Simulation summary

Within DFT-r2SCAN, α-EuB2O4 (at a temperature of 300 K) is found to have a τ_median of heat carriers along the axis of smallest κ of 14 ps.